When Mo5Ti (P-3m1, trigonal) is calculated with DFT-PBEsol, the cell volume is 91.52 Å³, the number of formula units Z is 1 and the volume per atom is 15.25 Å³. We ran DFT (r2SCAN) on Al6Cu2PtRu3 (I4mm, tetragonal) and found that its volume of the conventional unit cell (Z = 2) is 318.3 Å³ and its volume per atom is 13.26 Å³. When marcasite-type osmium diphosphide is calculated with SevenNet-l3i5 (machine-learned potential), the unit cell volume is 89.69 Å³ and the number of formula units Z is 2. We ran DFT-PBEsol on InBP2 (P3m1) and found that its cell volume V is 141.7 Å³, its number of atoms in the cell is 8 and its volume per atom is 17.71 Å³. We ran r²SCAN+U on Al5Li5Ni8O18 (Cm, monoclinic) and found that its volume of the conventional unit cell is 622.8 Å³ and its number of formula units Z is 2. When Bi2Te3 (bismuth telluride) (R-3m, rhombohedral) is calculated with GFN1-xTB (tight binding), the volume of the unit cell (hexagonal axes, Z = 3) is 454.3 Å³. When Hf2MgPt2RhSb3 (P3m1, trigonal) is calculated with DFT (r2SCAN), the conventional cell volume (9 atoms) is 188.7 Å³ and the volume per atom is 20.97 Å³. When Be4Te3Se (Amm2) is calculated with r²SCAN+D3(BJ), the conventional cell volume is 349.4 Å³, the number of formula units Z is 2 and the volume per atom is 21.84 Å³. When BaMg10Al2 (Fmmm) is calculated with DFT (r2SCAN), the unit-cell volume is 1242 Å³, the number of formula units Z is 4 and the volume per atom is 23.89 Å³. When LiPO2F2 (lithium difluorophosphate) (C2/m, monoclinic) is calculated with DFT (r2SCAN), the conventional cell volume is 358.3 Å³ and the number of formula units Z is 4. When Cs2InLi3S4 (I-42d, tetragonal) is calculated with DFT (r2SCAN), the unit cell volume is 1005 Å³ and the number of formula units Z is 4. We ran DFT (r2SCAN) on SnTiY (P4/nmm, tetragonal) and found that its volume of the conventional unit cell (Z = 2) is 144.6 Å³ and its volume per atom is 24.11 Å³.